{"formula": "Ru5Co3", "sg": "No. 229", "xc": "r2SCAN", "unit cell volume (16 atoms) [Å³]": 215.5}
{"formula": "Cs2PaUO6", "sg": "No. 225", "xc": "r2SCAN", "unit cell volume (Z = 4) [Å³]": 684.8}
{"formula": "Ti3NbN4", "sg": "No. 221", "xc": "r2SCAN", "unit cell volume [Å³]": 78.64, "number of atoms in the cell": 8}
{"formula": "Gd5O4(TeO3)2I3", "sg": "No. 12", "xc": "r2SCAN", "unit cell volume [Å³]": 770.8, "number of atoms in the cell": 40}
{"formula": "K2AgTaSe4", "sg": "No. 70", "xc": "r2SCAN+rVV10", "unit cell volume (64 atoms) [Å³]": 1948, "volume per atom [Å³]": 30.44}
{"formula": "Pd3Pt3Ag2", "sg": "No. 12", "xc": "r2SCAN+D3(BJ)-ATM", "unit cell volume (Z = 2) [Å³]": 245.8}
{"formula": "PrRh2As2", "sg": "No. 129", "xc": "r2SCAN", "unit cell volume [Å³]": 183.0, "number of atoms in the cell": 10}
{"formula": "SnSe3", "sg": "No. 11", "xc": "optB86b-vdW", "unit cell volume [Å³]": 220.2, "number of atoms in the cell": 8}
{"formula": "CdZnO2", "sg": "No. 115", "xc": "SevenNet-l3i5 (machine-learned potential)", "unit cell volume (4 atoms) [Å³]": 58.38}
{"formula": "double perovskite strontium aluminum tantalate", "sg": "No. 225", "xc": "SCAN+rVV10", "unit cell volume [Å³]": 468.1, "number of formula units Z": 4, "volume per atom [Å³]": 11.70}
{"formula": "LaInSe2", "sg": "No. 166", "xc": "PET-OMat-S (machine-learned potential)", "unit cell volume (hexagonal axes) [Å³]": 386.8, "number of formula units Z": 3, "volume per atom [Å³]": 32.24}
{"formula": "Li3Ni2GaGe2", "sg": "No. 160", "xc": "r2SCAN", "unit cell volume (hexagonal axes, 24 atoms) [Å³]": 296.4}
{"formula": "CaSn2O3", "sg": "No. 62", "xc": "HSE06", "unit cell volume (24 atoms) [Å³]": 455.5}
{"formula": "rock-salt caesium hydride", "xc": "PET-MAD (a learned potential that was trained on r2SCAN), at its own relaxed structure and not DFT's", "unit cell volume [Å³]": 258.8, "number of atoms in the cell": 8}
{"formula": "RbPTeO5", "sg": "P-1", "xc": "r2SCAN", "unit cell volume (Z = 2) [Å³]": 270.1}
{"formula": "MgPtCu4", "sg": "No. 216", "xc": "MS1", "unit cell volume (24 atoms) [Å³]": 307.6}
{"formula": "WMo2O8", "sg": "P-3m1", "xc": "r2SCAN", "unit cell volume [Å³]": 172.3, "number of formula units Z": 1, "volume per atom [Å³]": 15.66}
{"formula": "InGa3Al4Sb8", "sg": "No. 160", "xc": "r2SCAN", "unit cell volume (hexagonal axes) [Å³]": 1438, "number of atoms in the cell": 48}
{"formula": "NaSiBO4", "sg": "I-4", "xc": "HSE06", "unit cell volume (14 atoms) [Å³]": 150.6}
{"formula": "Sn4C2TeSe", "sg": "No. 187", "xc": "HSE06", "unit cell volume [Å³]": 159.8, "number of formula units Z": 1}
{"formula": "Ba(NH3)(BH4)2", "sg": "Pnma", "xc": "r2SCAN", "unit cell volume [Å³]": 585.0, "number of atoms in the cell": 60}
{"formula": "YB", "sg": "P63/mmc", "xc": "LDA", "unit cell volume (8 atoms) [Å³]": 129.3}
{"formula": "La2YCu3O6", "sg": "No. 12", "xc": "PBEsol", "unit cell volume [Å³]": 403.1, "number of formula units Z": 2}
{"formula": "Ag2TiBr6", "sg": "No. 148", "xc": "r2SCAN+rVV10", "unit cell volume (hexagonal axes, Z = 3) [Å³]": 722.0, "volume per atom [Å³]": 26.74}
{"formula": "B2 CeMg", "xc": "LDA", "unit cell volume [Å³]": 52.16, "number of atoms in the cell": 2}
{"formula": "In2N", "sg": "No. 141", "xc": "r2SCAN", "unit cell volume (Z = 4) [Å³]": 212.3, "volume per atom [Å³]": 17.69}
{"formula": "MgCdSeS", "sg": "No. 109", "xc": "LDA", "unit cell volume [Å³]": 312.5, "number of formula units Z": 4}
{"formula": "Pb4GeSi7", "sg": "No. 156", "xc": "PET-OMat-S (machine-learned potential)", "unit cell volume [Å³]": 318.3, "number of atoms in the cell": 12}
{"formula": "BiGaS3", "sg": "No. 8", "xc": "r2SCAN+rVV10", "unit cell volume [Å³]": 497.6, "number of atoms in the cell": 20}
{"formula": "CdMg2O3", "sg": "No. 164", "xc": "r2SCAN", "unit cell volume (6 atoms) [Å³]": 63.27}
{"formula": "InGaSeS", "sg": "No. 6", "xc": "PET-OMAD-S (machine-learned potential)", "unit cell volume (8 atoms) [Å³]": 225.4, "volume per atom [Å³]": 28.18}
{"formula": "SrPbHf2O6", "sg": "No. 146", "xc": "r2SCAN+rVV10", "unit cell volume (hexagonal axes) [Å³]": 411.9, "number of formula units Z": 3, "volume per atom [Å³]": 13.73}